{"formula": "RbBiO2 (rubidium bismuth oxide)", "sg": "C2/c", "xc": "DFT-r2SCAN", "bulk-to-shear modulus ratio": 1.77, "longitudinal speed of sound [km/s]": 2.76, "transverse wave speed cT [km/s]": 1.57, "Debye sound velocity vD [km/s]": 1.74, "ΘD [K]": 187, "minimum lattice contribution to the thermal conductivity [W/m-K]": 0.43}
{"formula": "CaSc2Ga9", "sg": "P4/mmm", "xc": "DFT-r2SCAN", "unscreened Drude plasma frequency ħω_p [eV]": 6.25, "lowest-energy plasmon [eV]": 14.20, "−ε1/ε2 at 633 nm": 0.55, "total solar absorptance of an opaque surface [%]": 27, "T_vis of a 10 nm film [%]": 12, "hyperbolic spectral bandwidth Δ(ħω) [eV]": 0.00}
{"formula": "Au2PdIn", "sg": "I4/mmm", "xc": "DFT-PBEsol", "electrical resistivity at 300 K [micro-ohm cm]": 9}
{"formula": "a-Al2O3/crystalline TiZr interface, with 2 O/nm² at the interface", "xc": "r2SCAN with HSE06 band edges", "remark": "a learned potential made the glass; doubtful", "hole injection barrier [eV]": 4.609}
{"formula": "CGe2", "sg": "I41/amd", "xc": "r2SCAN+SOC", "average DOS within approximately ±0.2 eV of the Fermi level [states/eV per atom]": 0.090}
{"formula": "AsGaHgS", "sg": "R3m", "xc": "BEEF-vdW", "lowest optical phonon frequency at Γ (imaginary shown as negative) [cm-1]": 31.03}
{"formula": "Ba3Ta2S8 (barium tantalum sulfide)", "sg": "R-3m", "xc": "r2SCAN+rVV10", "remark": "has imaginary modes; without LO-TO splitting", "highest Γ-point phonon frequency [cm-1]": 480}
{"formula": "ordered AlP0.5As0.5", "sg": "R-3m", "xc": "DFT-HSE06", "average DOS within approximately ±0.4 eV of the Fermi level [states/eV per atom]": 0.246}
{"formula": "NiInNbSe3", "sg": "P21/m", "xc": "DFT-r2SCAN", "plasma energy ħω_p [eV]": 0.61, "Fermi-surface rms average of vF [×10⁵ m/s]": 1.78, "product of resistivity and mean free path [×10⁻¹⁶ Ω m²]": 262, "min. plasma freq. [eV]": 0.37, "maximum plasma frequency [eV]": 0.89, "resistivity scaling figure of merit ρλ for the best axis [×10⁻¹⁶ Ω m²]": 132}
{"formula": "Au(001)/LiAlO2(100) interface", "xc": "r2SCAN+rVV10", "equilibrium interface separation deq [Å]": 2.62}
{"formula": "AlF3(0001) on a TeO3(0001) substrate, coincidence cell 3", "xc": "r2SCAN+rVV10", "work per unit area to separate the interface into two free surfaces [J m⁻²]": 2.93, "closest atomic contact across the interface [Å]": 1.78, "interface dipole [eV]": 1.22}
{"formula": "Br2IIn", "sg": "P6_3/mmc", "xc": "HISS", "cell volume per atom [Å^3/atom]": 49}